Calculated properties

Within SevenNet-0 (machine-learned potential), tetragonal Al8PdTi2 (space group P4/mmm) is found to have a volume of the unit cell (Z = 1) of 178.8 Å³ and a volume per atom of 16.26 Å³.
α-titanium was studied in r2SCAN, where its volume of the unit cell (2 atoms) equals 34.61 Å³.
Within r2SCAN+rVV10, tetragonal chlorine monofluoride (space group I4mm) is found to have a conventional cell volume (Z = 2) of 92.20 Å³.
trigonal MnCd2I6 (space group P-31m) was studied in rVV10, where its unit-cell volume (Z = 1) equals 320.4 Å³ and its volume per atom equals 35.60 Å³.
Within optB86b-vdW, ilmenite sodium metaantimonate is found to have a cell volume (hexagonal axes) of 396.6 Å³ and a number of formula units Z of 6.
PbSnBeSe3 (space group P21/m) was studied in PBEsol, where its unit-cell volume equals 310.2 Å³ and its number of atoms in the cell equals 12.
orthorhombic Cu3Rh (space group Pmm2) was studied in PET-MAD-S 1.6 (machine-learned potential), where its unit cell volume (Z = 1) equals 48.82 Å³.
AlZr3C2 MAX phase was studied in r2SCAN, where its cell volume (12 atoms) equals 192.1 Å³.
Within vdW-DF2, hexagonal HfCo6Ge4 (space group P-6m2) is found to have a unit cell volume (Z = 1) of 153.4 Å³ and a volume per atom of 13.95 Å³.
monoclinic NiCu3Co (space group Cm) was studied in r2SCAN, where its unit cell volume (Z = 2) equals 112.4 Å³ and its volume per atom equals 11.24 Å³.
tetragonal Pd2PtCa (space group P4/mmm) was studied in HSE06, where its unit cell volume equals 68.43 Å³ and its number of atoms in the cell equals 4.
tetragonal BiIn2CuSe2 (space group I-4m2) was studied in PBEsol, where its volume of the unit cell equals 339.1 Å³, its number of formula units Z equals 2 and its volume per atom equals 28.26 Å³.
trigonal ordered In0.375Ga0.625Sb (space group P3m1) was studied in PBE, where its cell volume V equals 519.8 Å³, its number of atoms in the cell equals 16 and its volume per atom equals 32.49 Å³.
Within PET-OMat-S+D3(BJ) (machine-learned potential), trigonal Hg3Cd3SSe5 (space group P3m1) is found to have a unit cell volume of 342.5 Å³ and a number of atoms in the cell of 12.
tetragonal ordered Ta0.5Nb0.5Ru3 (space group P4/mmm) was studied in HISS+SOC, where its volume of the conventional unit cell equals 113.1 Å³ and its number of atoms in the cell equals 8.
MgV2Ru3 (space group P4/mmm) was studied in r2SCAN, where its unit cell volume (Z = 1) equals 83.46 Å³.
cubic SiSn (space group Fm-3m) was studied in MACE-MPA-0 (machine-learned potential), where its unit-cell volume equals 177.7 Å³ and its number of formula units Z equals 4.
triclinic SbB2CO6 (space group P1) was studied in r2SCAN+rVV10, where its conventional cell volume (80 atoms) equals 988.8 Å³.
LaYbH2O4 (space group Pm) was studied in PBEsol, where its conventional cell volume (8 atoms) equals 91.94 Å³.
hexagonal ordered PrBr1.5Cl1.5 (space group P-6) was studied in r2SCAN+rVV10, where its cell volume (8 atoms) equals 221.9 Å³.
Within r2SCAN+rVV10, molybdomenite (lead(II) selenite) is found to have a volume of the conventional unit cell (10 atoms) of 155.4 Å³ and a volume per atom of 15.54 Å³.
Within r2SCAN+rVV10, orthorhombic MnZrAs (space group Pnma) is found to have a cell volume (Z = 4) of 196.3 Å³.
Within r2SCAN, monoclinic CdPbCs2Se4 (space group C2) is found to have a cell volume (Z = 2) of 620.3 Å³.
Within HISS, tetragonal Pt2La3N3P2 (space group I4/mmm) is found to have a volume of the conventional unit cell of 337.2 Å³ and a number of formula units Z of 2.